[r2SCAN+U] NaBe2CrO4 in R-3m: ρ = 3.80 g/cc
[r2SCAN+U] Ni2GaOF5 in Pmn2_1: ρ = 5.05 g/cc, energy above the convex hull of competing phases = 9 meV per atom
[r2SCAN meta-GGA] Ba3Pb5S8 in R-3m: ρ = 6.09 g/cc, energy above the convex hull of competing phases = 24 meV per atom, cohesive energy Ec = 4.05 eV atom⁻¹
[r2SCAN meta-GGA] UFe2Si2 in I4/mmm: ρ = 8.63 g/cc, energy above the convex hull of competing phases = -49 meV per atom, cohesive energy Ec = 5.25 eV atom⁻¹, density of states at the Fermi level = 0.48 per eV per atom
[r2SCAN+U] CuFeVO5 in C2/c: ρ = 4.43 g/cc
[r2SCAN+rVV10] Cs2TlInTe4 in I-42m: ρ = 5.81 g/cc, cohesive energy Ec = 2.88 eV atom⁻¹
[r2SCAN+rVV10] Tl2WF6 in I4/mmm: ρ = 7.59 g/cc, energy above the convex hull of competing phases = 24 meV per atom, cohesive energy Ec = 4.39 eV atom⁻¹
[r2SCAN+rVV10] CsTaF6 in R-3: ρ = 5.18 g/cc, energy above the convex hull of competing phases = -62 meV per atom, cohesive energy Ec = 5.37 eV atom⁻¹
[r2SCAN+U] NiFeOF3 in P2_1: ρ = 4.67 g/cc, energy above the convex hull of competing phases = 27 meV per atom
[r2SCAN meta-GGA] NaReO(PO4) in C2/c: ρ = 5.68 g/cc, energy above the convex hull of competing phases = 60 meV per atom, cohesive energy Ec = 5.34 eV atom⁻¹
[r2SCAN meta-GGA] Zr3Be5Zn in R32: ρ = 4.98 g/cc, cohesive energy Ec = 4.37 eV atom⁻¹, density of states at the Fermi level = 0.573 per eV per atom
[r2SCAN meta-GGA] PuF4 in Ccc2: ρ = 8.10 g/cc, energy above the convex hull of competing phases = -147 meV per atom, cohesive energy Ec = 5.25 eV atom⁻¹; vs lab value: PuF4 (monoclinic, C2/c): density = 7 g/cm³ (293 K)
[r2SCAN+rVV10] K2CoIO6 in R3: ρ = 4.38 g/cc, cohesive energy Ec = 3.73 eV atom⁻¹
[r2SCAN meta-GGA] PaAu2Sn in Fm-3m: ρ = 14.19 g/cc, cohesive energy Ec = 4.54 eV atom⁻¹
[r2SCAN meta-GGA] Na3BO3 in P2_1/c: ρ = 2.54 g/cc, energy above the convex hull of competing phases = -73 meV per atom, cohesive energy Ec = 4.70 eV atom⁻¹
[r2SCAN meta-GGA] TiNi2Rh in P4/mmm: ρ = 9.03 g/cc, energy above the convex hull of competing phases = -22 meV per atom, cohesive energy Ec = 5.41 eV atom⁻¹, density of states at the Fermi level = 0.46 per eV per atom